## cubic cadmium monosulfide (F-43m, no. 216)
r2SCAN results
cell volume V: 203.0 Å³
number of atoms in the cell: 8
volume per atom: 25.38 Å³

## sodium holmium tetrafluoride (NaHoF4) (I4/mcm, no. 140)
r2SCAN0 results
cell volume V: 306.0 Å³
number of atoms in the cell: 24

## ordered CrW0.5Mo0.5N2 (Pmm2, no. 25)
SevenNet-0 (machine-learned potential) results
cell volume V (8 atoms): 75.89 Å³

## TiTaNbIr (F-43m)
MS1 results
cell volume V (16 atoms): 255.3 Å³
volume per atom: 15.96 Å³

## AuZr2 (I4/mmm)
r2SCAN results
cell volume V: 126.8 Å³
number of atoms in the cell: 6

## LiEuO2 (Pnma, no. 62)
CHGNet 0.3.0 (machine-learned potential) results
cell volume V (16 atoms): 216.5 Å³

## Sc2SiSe (R-3m, no. 166)
PBEsol results
cell volume V (hexagonal axes): 237.8 Å³
number of atoms in the cell: 12

## Ta2NbOs3Rh6 (C2/m, no. 12)
optPBE-vdW results
cell volume V: 360.0 Å³
number of atoms in the cell: 24
volume per atom: 15.00 Å³

## W2C (Pbcn)
PBEsol results
cell volume V: 148.0 Å³
number of formula units Z: 4

## TaAl (P-6m2, no. 187)
LAK results
cell volume V (2 atoms): 34.95 Å³
volume per atom: 17.48 Å³

## CuPtSbO6 (C2/c, no. 15)
r2SCAN+U results
cell volume V (Z = 4): 407.2 Å³

## BiSb3S6 (P21/m, no. 11)
r2SCAN+rVV10 results
cell volume V: 495.2 Å³
number of atoms in the cell: 20